Simulation summary

Task: estimate the GGA-PBEsol result for tetragonal Pd₄Ni (I4/mmm).
Answer: cell volume (10 atoms) 137.8 Å³

Q: What does HSE give for cubic Rb₃As (Fm3̄m)?
A: The cell volume (Z = 4) is 618.6 Å³.

Q: What does HISS+SOC give for rhombohedral YTi₂ (R3̄m)?
A: The cell volume (hexagonal axes, 9 atoms) is 194.4 Å³.

Q: What does r²SCAN give for V2RuPt8 (C2/m)?
A: The cell volume is 325.6 Å³ and the number of formula units Z is 2.

Q: What does r²SCAN+rVV10 give for cubic BaPb₃Cl₈ (Pm3̄m)?
A: The cell volume is 349.1 Å³ and the number of formula units Z is 1.

Q: What does r²SCAN give for monoclinic FePt₂Ni₆ (C2/m)?
A: The cell volume is 213.9 Å³ and the number of atoms in the cell is 18.

Task: estimate the HISS result for LuScAl4S8 (C2/m).
Answer: cell volume (28 atoms) 541.8 Å³

Q: What does GGA-PBEsol give for ordered Hf₀.₅Zr₀.₅O₂ (P4̄m2)?
A: The cell volume (6 atoms) is 65.79 Å³.

Task: estimate the GGA-PBEsol result for orthorhombic TiTa₂NiSi₄ (Pmm2).
Answer: cell volume 114.2 Å³ and number of atoms in the cell 8

Q: What does r²SCAN give for rhombohedral NiCuAl₂Si₂ (R3m)?
A: The cell volume (hexagonal axes) is 254.0 Å³, the number of atoms in the cell is 18 and the volume per atom is 14.11 Å³.

Q: What does GGA-PBEsol give for Sr2HfPbO6 (Fm-3m)?
A: The cell volume is 574.6 Å³, the number of formula units Z is 4 and the volume per atom is 14.36 Å³.

Q: What does PET-OMAD-S (machine-learned potential) give for tetragonal ZrTi₂Ru₃ (P4/mmm)?
A: The cell volume is 90.15 Å³ and the number of atoms in the cell is 6.

Q: What does r²SCAN give for Sc4Mn4Si7 (I4/mmm)?
A: The cell volume is 897.0 Å³ and the number of formula units Z is 4.

Q: What does r²SCAN+U give for trigonal Cu₃NiO₆ (P3̄m1)?
A: The cell volume (10 atoms) is 109.9 Å³ and the volume per atom is 10.99 Å³.

Q: What does mBEEF give for rhombohedral RbGaC₂O₆ (R3̄)?
A: The cell volume (hexagonal axes, 30 atoms) is 389.1 Å³ and the volume per atom is 12.97 Å³.

Q: What does B1WC give for tetragonal CaAl₂Te₄ (I422)?
A: The cell volume is 425.1 Å³ and the number of atoms in the cell is 14.

Task: estimate the HSE result for cubic SnHg₃S₄ (P4̄3m).
Answer: cell volume 222.5 Å³, number of atoms in the cell 8 and volume per atom 27.81 Å³

Task: estimate the LDA result for rhombohedral CuGaS₂ (R3̄m).
Answer: cell volume (hexagonal axes) 180.3 Å³ and number of atoms in the cell 12

Q: What does GGA-PBEsol give for orthorhombic HfTiNi (Pnma)?
A: The cell volume (12 atoms) is 192.9 Å³ and the volume per atom is 16.07 Å³.

Task: estimate the HSE result for CsLaSeTe (R3m).
Answer: cell volume (hexagonal axes) 476.8 Å³, number of atoms in the cell 12 and volume per atom 39.74 Å³

Q: What does r²SCAN give for hexagonal Hf₅GaSb₃ (P6₃/mcm)?
A: The cell volume is 367.6 Å³ and the number of formula units Z is 2.

Q: What does rVV10 give for C6H3Br3 (C2/c)?
A: The cell volume (Z = 4) is 756.8 Å³ and the volume per atom is 15.77 Å³.

Task: estimate the revPBE result for monoclinic Sm₂Mn₃Sb₄S₁₂ (C2/m).
Answer: cell volume 971.0 Å³ and number of formula units Z 2

Task: estimate the r²SCAN result for trigonal Mg₆Ti₈N₉ (P3̄m1).
Answer: cell volume 277.4 Å³, number of atoms in the cell 23 and volume per atom 12.06 Å³

Q: What does r²SCAN give for orthorhombic Li₂CdMn₄N₄ (Pmm2)?
A: The cell volume is 138.4 Å³ and the number of formula units Z is 1.

Q: What does EAM (force field) give for rhombohedral Fe₂PtNi (R3m)?
A: The cell volume (hexagonal axes, 12 atoms) is 145.0 Å³ and the volume per atom is 12.08 Å³.

Q: What does r²SCAN+U give for Magnéli phase V₅O₉?
A: The cell volume is 283.6 Å³, the number of atoms in the cell is 28 and the volume per atom is 10.13 Å³.

Task: estimate the r²SCAN+rVV10 result for monoclinic (NF₃)₂·HF (C2).
Answer: cell volume 253.2 Å³ and number of formula units Z 2

Task: estimate the r²SCAN result for monoclinic CaNb₂O₆ (C2/m).
Answer: cell volume (Z = 2) 247.9 Å³

Task: estimate the GGA-PBEsol result for Al6C3Te2S (C2).
Answer: cell volume 418.7 Å³ and number of formula units Z 2

Task: estimate the r²SCAN+rVV10 result for monoclinic In₂AlSbSe₆ (C2/c).
Answer: cell volume (Z = 4) 1201 Å³ and volume per atom 30.02 Å³

Task: estimate the r²SCAN+U result for cubic SrCu₃Rh₄O₁₂ (Im3̄).
Answer: cell volume 415.6 Å³ and number of atoms in the cell 40